Simulation summary

At the DFT-r2SCAN level, C15 LaOs2 (space group Fd-3m) shows a unit cell volume of 460.6 Å³, a number of atoms in the cell of 24 and a volume per atom of 19.19 Å³.

At the TM level, Pb2ZrTiO6 (space group P4/mmm) shows a cell volume V (10 atoms) of 134.0 Å³ and a volume per atom of 13.40 Å³.

According to r²SCAN+rVV10, InAs2Te (space group P4/mmm) has a unit cell volume of 97.76 Å³ and a number of formula units Z of 1.

At the DFT-r2SCAN level, Sc2W2AlC2N (space group R-3m) shows a unit cell volume (hexagonal axes, Z = 6) of 592.8 Å³.

At the DFT-r2SCAN level, La2CuAl (space group P21/m) shows a cell volume V (8 atoms) of 215.5 Å³.

According to MEAM (force field), MnFe2Co (space group P3m1) has a unit cell volume (Z = 1) of 46.69 Å³.

At the DFT-HSE06 level, ZnAl2HfN4 (space group I-42m) shows a volume of the unit cell of 189.4 Å³ and a number of formula units Z of 2.

At the DFT-r2SCAN level, SrB2PbSe6 (space group R-3) shows a volume of the conventional unit cell (hexagonal axes, 30 atoms) of 842.9 Å³.

At the r²SCANh level, Li16Ta15PO48 (space group Cm) shows a unit-cell volume of 1630 Å³ and a number of atoms in the cell of 160.

According to PBE+rVV10L, GaAlN2 (space group P3m1) has a cell volume V of 44.49 Å³ and a number of formula units Z of 1.

According to rev-vdW-DF2, Ag2InAlTe4 (space group I-4) has a unit cell volume of 518.7 Å³ and a number of formula units Z of 2.

According to rVV10, CSe2 (space group P42/mnm) has a unit cell volume (Z = 2) of 176.3 Å³.

According to DFT-PBE, rock-salt CaO (space group Fm-3m) has a volume of the unit cell of 113.3 Å³, a number of formula units Z of 4 and a volume per atom of 14.17 Å³.

At the r²SCAN+rVV10 level, YNi4Ge (space group Cmmm) shows a unit cell volume of 163.0 Å³ and a number of atoms in the cell of 12.

At the DFT-PBEsol level, alpha-Rh2O3 shows a unit cell volume (hexagonal axes) of 317.9 Å³, a number of atoms in the cell of 30 and a volume per atom of 10.60 Å³.

At the DFT-PBEsol level, CrNbN2 (space group P4/mmm) shows a volume of the unit cell of 38.66 Å³, a number of formula units Z of 1 and a volume per atom of 9.664 Å³.

At the DFT-HSE06 level, TiGa2Al (space group I4/mmm) shows a conventional cell volume of 123.3 Å³ and a number of atoms in the cell of 8.

According to DFT (LDA), SrLaCo (space group Cmcm) has a unit cell volume (Z = 4) of 336.0 Å³.

At the MACE-MPA-0+D3(BJ) (machine-learned potential) level, rock-salt AgCl (space group Fm-3m) shows a unit cell volume of 168.7 Å³ and a number of atoms in the cell of 8.

At the rMS-RPBEl level, TiTaMoIr (space group F-43m) shows a cell volume V (16 atoms) of 250.1 Å³.

At the DFT-PBE level, marshite (CuI) shows a conventional cell volume (Z = 4) of 228.0 Å³.

According to PET-OMAD-S (machine-learned potential), AgHg2GaS4 (space group I-42m) has a volume of the conventional unit cell of 369.1 Å³ and a number of formula units Z of 2.

According to DFT-r2SCAN, Sr2Ag6P5 (space group I4/mmm) has a unit cell volume of 513.5 Å³ and a number of atoms in the cell of 26.

According to DFT-r2SCAN, CaPd3V4O12 (space group Im-3) has a unit cell volume of 403.6 Å³ and a number of formula units Z of 2.